compound; symmetry; method; remark; result
ZnSiP; C2/m; r2SCAN+SOC; The undoped crystal's own electrons and holes change the coefficient by 10 μV/K or more up to 10¹⁹ per cm³ at 300 K, up to 10²⁰ at 600 K and up to 10²⁰ at 900 K, and the second set's often at heavier doping and lower temperature too. Those values, of which some even have their sign reversed, hang on the overlap, and on giving electrons and holes the same relaxation time. r2SCAN can close a real gap. HSE06 gives these bands a gap of 0.37 eV; "thermoelectric power of the undoped crystal along its least conducting principal axis at 300 K -2 μV/K; thermoelectric power of the undoped crystal along its least conducting principal axis at 600 K -52 μV/K; thermoelectric power of the undoped crystal along its least conducting principal axis at 900 K -134 μV/K"
TaP (tantalum monophosphide); I4_1md; HSE06+SOC; -; "thermopower S (undoped, a direction, 300 K) 1 μV/K; thermopower S (undoped, a direction, 600 K) -5 μV/K; thermopower S (undoped, a direction, 900 K) -13 μV/K; thermoelectric power of the undoped crystal parallel to the c axis at 300 K -10 μV/K; thermoelectric power of the undoped crystal parallel to the c axis at 600 K -47 μV/K; thermoelectric power of the undoped crystal parallel to the c axis at 900 K -57 μV/K"
Hg3CdS4; I-42m; r2SCAN+SOC; The undoped crystal's own electrons and holes change the coefficient by 10 μV/K or more up to 10¹⁸ per cm³ at 300 K, up to 10¹⁹ at 600 K and up to 10²⁰ at 900 K, and the second set's often at heavier doping and lower temperature too. Those values, of which some even have their sign reversed, hang on the gap, and on giving electrons and holes the same relaxation time. r2SCAN usually makes a gap too narrow. HSE06 gives these bands a gap of 0.82 eV; "thermopower S (undoped, a direction, 300 K) -262 μV/K; thermopower S (undoped, a direction, 600 K) -129 μV/K; thermopower S (undoped, a direction, 900 K) -90 μV/K; thermoelectric power of the undoped crystal parallel to the c axis at 300 K -262 μV/K; thermoelectric power of the undoped crystal parallel to the c axis at 600 K -130 μV/K; thermoelectric power of the undoped crystal parallel to the c axis at 900 K -91 μV/K"
Ca4Sb2S; I-42d; HSE06+SOC; -; intrinsic Seebeck coefficient at 900 K 416 μV/K
CuPt-ordered Ga2AsP; R3m; r2SCAN+SOC; -; "thermopower S (undoped, a direction, 900 K) -256 μV/K; thermoelectric power of the undoped crystal parallel to the c axis at 900 K -386 μV/K"
LaYO2; R-3m; r2SCAN+SOC; The undoped crystal's own electrons and holes change the coefficient by 10 μV/K or more up to 10²⁰ per cm³ at 300 K, up to 10²¹ at 600 K and up to 10²¹ at 900 K, and the second set's often at heavier doping and lower temperature too. Those values, of which some even have their sign reversed, hang on the overlap, and on giving electrons and holes the same relaxation time. r2SCAN can close a real gap. HSE06 gives these bands no gap; "thermopower S (undoped, a direction, 300 K) -13 μV/K; thermopower S (undoped, a direction, 600 K) -15 μV/K; thermopower S (undoped, a direction, 900 K) -12 μV/K; thermoelectric power of the undoped crystal parallel to the c axis at 300 K -19 μV/K; thermoelectric power of the undoped crystal parallel to the c axis at 600 K -46 μV/K; thermoelectric power of the undoped crystal parallel to the c axis at 900 K -61 μV/K"
RuSbS; P21/c; r2SCAN+SOC; The undoped crystal's own electrons and holes change the coefficient by 10 μV/K or more up to 10¹⁹ per cm³ at 900 K, and the second set's often at heavier doping and lower temperature too. Those values hang on the gap, and on giving electrons and holes the same relaxation time. r2SCAN usually makes a gap too narrow. HSE06 gives these bands a gap of 1.49 eV; "thermopower S (undoped, best-conducting direction, 600 K) 480 μV/K; thermopower S (undoped, best-conducting direction, 900 K) 264 μV/K; intrinsic thermopower along the second most conductive direction at 600 K 104 μV/K; intrinsic thermopower along the second most conductive direction at 900 K -25 μV/K; thermoelectric power of the undoped crystal along its least conducting principal axis at 600 K 7 μV/K; thermoelectric power of the undoped crystal along its least conducting principal axis at 900 K 1 μV/K"
As2Se2S; C2/m; HSE06+SOC; -; "intrinsic Seebeck coefficient at 600 K -569 μV/K; intrinsic Seebeck coefficient at 900 K -398 μV/K"